At the PBEsol level, CaMgAg4Au (I-4m2) shows a cell volume V of 267.0 Å³, a number of atoms in the cell of 14 and a volume per atom of 19.07 Å³. At the PBEsol level, Ca₂S₅W (C2, monoclinic) shows a cell volume V of 407.9 Å³, a number of atoms in the cell of 16 and a volume per atom of 25.49 Å³. At the r2SCAN level, HfTi2Ru (P4/mmm) shows a cell volume V (Z = 1) of 67.64 Å³. At the vdW-DF3-opt1 level, AsSSi (P-1, triclinic) shows a cell volume V of 135.4 Å³, a number of atoms in the cell of 6 and a volume per atom of 22.56 Å³. At the PBE level, ordered In₀.₅Al₀.₅P (Cm, monoclinic) shows a cell volume V of 374.9 Å³ and a number of atoms in the cell of 16. According to PBEsol, Cd5Se2Te3 (I-4m2) has a cell volume V of 634.9 Å³ and a number of formula units Z of 2. At the r2SCAN level, AlO₃Si (P-31m, trigonal) shows a cell volume V (Z = 2) of 112.9 Å³ and a volume per atom of 11.29 Å³. According to HSE06, Cd₄CuPS₃ (P3m1, trigonal) has a cell volume V (Z = 1) of 210.2 Å³. According to r2SCAN, B₈NbV (C2/m, monoclinic) has a cell volume V (20 atoms) of 170.1 Å³. At the r2SCAN level, Pd₄S (P-42₁c, tetragonal) shows a cell volume V (10 atoms) of 148.9 Å³. According to r2SCAN, delta′-NNb has a cell volume V (4 atoms) of 42.61 Å³. According to r2SCAN, HfP₅Sc₄ (Immm, orthorhombic) has a cell volume V (20 atoms) of 370.4 Å³ and a volume per atom of 18.52 Å³. At the r2SCAN+D4 level, Ga₂SbSe₂ (R-3m, rhombohedral) shows a cell volume V (hexagonal axes, Z = 6) of 818.1 Å³ and a volume per atom of 27.27 Å³. According to r2SCAN+D3(BJ), InB3N3P (P3m1) has a cell volume V of 106.0 Å³, a number of atoms in the cell of 8 and a volume per atom of 13.25 Å³. At the PBE+U level, Al₄Cu₄Ga₄Gd (I4/mmm, tetragonal) shows a cell volume V (26 atoms) of 408.5 Å³ and a volume per atom of 15.71 Å³. According to r2SCAN+rVV10, Ni₂O₄Pd (Cmmm, orthorhombic) has a cell volume V (14 atoms) of 145.6 Å³ and a volume per atom of 10.40 Å³. At the PBE level, GaNi₃Ta₂ (P6₃/mmc, hexagonal) shows a cell volume V of 161.6 Å³ and a number of formula units Z of 2. According to r2SCAN, ordered Hf₀.₇₅Ti₀.₂₅N (I4/mmm, tetragonal) has a cell volume V (16 atoms) of 178.5 Å³. According to PBEsol, CsCdCO3H (P-6m2) has a cell volume V (7 atoms) of 109.2 Å³. At the MACE-MPA-0 (machine-learned potential) level, BaO₆PbZr₂ (Amm2, orthorhombic) shows a cell volume V (Z = 2) of 306.8 Å³. At the r2SCAN level, SmNi9In2 (P4/mbm) shows a cell volume V (Z = 2) of 324.2 Å³. According to r2SCAN, TiPd5Al2 (I4/mmm) has a cell volume V (16 atoms) of 231.4 Å³. According to r2SCAN+U+rVV10, Br₁₂Cu₅Rh (C2/m, monoclinic) has a cell volume V of 876.2 Å³ and a number of atoms in the cell of 36. According to r2SCAN, Zr4NiPd (I422) has a cell volume V of 231.0 Å³ and a number of formula units Z of 2.